First-principles data

DFT-PBEsol run on BaMoN2 (P4/nmm) finished: unit cell volume (Z = 2) = 127.6 Å³
DFT-r2SCAN run on LiTbMgHg4 (R3m) finished: unit cell volume (hexagonal axes) = 460.7 Å³, number of atoms in the cell = 21
EAM (force field) run on CoNiCu (I4mm) finished: unit cell volume = 67.61 Å³, number of atoms in the cell = 6
r²SCAN+SOC run on La2Si (Cmcm) finished: unit cell volume = 372.0 Å³, number of atoms in the cell = 12
SevenNet-l3i5 (machine-learned potential) run on ScY2AlO6 (R3) finished: unit cell volume (hexagonal axes) = 373.8 Å³, number of formula units Z = 3, volume per atom = 12.46 Å³
DFT-HSE06 run on RuIrO4 (I4_1md) finished: unit cell volume = 247.6 Å³, number of formula units Z = 4
r²SCAN+U run on Cs2FeO(AsO4) (Ama2) finished: unit cell volume (Z = 4) = 776.5 Å³, volume per atom = 21.57 Å³
DFT-HSE06 run on CaV3O8 (C2/m) finished: unit cell volume = 322.1 Å³, number of atoms in the cell = 24, volume per atom = 13.42 Å³
PET-MAD-S 1.6 (machine-learned potential) run on Sn3Sb5 (P4mm) finished: unit cell volume (Z = 1) = 244.7 Å³
DFT-PBEsol run on Ba2IrO3 (Immm) finished: unit cell volume (12 atoms) = 203.2 Å³
DFT-r2SCAN run on Sc19Zr8N26 (Fm-3m) finished: unit cell volume (212 atoms) = 2504 Å³
DFT-r2SCAN run on La3RuAg (Pnma) finished: unit cell volume (20 atoms) = 593.6 Å³
B3LYP run on ThTaN3 (Pnma) finished: unit cell volume = 267.4 Å³, number of atoms in the cell = 20
DFT-r2SCAN run on FeB-type HfSi (Pnma) finished: unit cell volume (8 atoms) = 135.1 Å³
MACE-MPA-0 (machine-learned potential) run on InNbO4 (P-4m2) finished: unit cell volume = 69.95 Å³, number of atoms in the cell = 6
rSCAN run on simple hexagonal Ge finished: unit cell volume (1 atom) = 18.56 Å³, volume per atom = 18.56 Å³